Simulation summary

When AlRh2NiC (P4/mmm, no. 123) is calculated with SCAN+rVV10, the enthalpy of formation is -0.28 eV per atom.
When Ti3CrRh2 (P4/mmm, no. 123) is calculated with DFT (r2SCAN), the calculated energy band gap is 0.00 eV.
We ran r2SCAN + spin-orbit coupling on holes in Bi6WO12 (R-3) and found that its Seebeck coefficient at 300 K and a carrier concentration of 1e+18 cm⁻³ is 540 uV/K, its Seebeck coefficient at 300 K and a carrier concentration of 1e+19 cm⁻³ is 344 uV/K, its Seebeck coefficient at 300 K and a carrier concentration of 1e+20 cm⁻³ is 167 uV/K and its Seebeck coefficient at 300 K and a carrier concentration of 1e+21 cm⁻³ is 66 uV/K.
We ran DFT (r2SCAN) on SrAg4Sn2 (P42/mnm, no. 136) and found that its average Sr Bader charge is 1.37 e, its average Ag Bader charge is -0.22 e and its average Sn Bader charge is -0.25 e.
When In2GaPAs2 (I-4m2, no. 119) is calculated with DFT (r2SCAN), the calculated energy band gap is 0.50 eV.
When ZnScInSnO6 (0001) (R3, no. 146) is calculated with DFT (r2SCAN), the surface formation energy is 1.54 J/m2.
We ran DFT (r2SCAN) on Cu4GeP8 (I41/a, no. 88) and found that its atomic volume is 16.5 Å3/atom.
We ran DFT (r2SCAN) on a film of Yb3Si5 on GaN (0001) and found that its specific interface energy γ_i is 1.19 J/m2.
We ran r2SCAN+rVV10 on Cs3HgCl5 (Pnma, no. 62) and found that its energy separation between the two highest valence bands is 0.00 eV.
We ran r2SCAN+U on Fe2PdO5 (C2/c) and found that its closest Fe–O contact distance is 1.89 Å and its closest Pd–O contact distance is 1.98 Å.
We ran HSE06+D3 on Sn2Ta2O7 (Fd-3m) and found that its calculated minimum vertical gap between the valence and conduction bands is 2.44 eV.
We ran Stillinger-Weber (force field) on CdHgZn4Se6 (P3m1, no. 156) and found that its lowest optical-branch frequency at the BZ center (negative for an imaginary mode) is 29.86 cm^-1.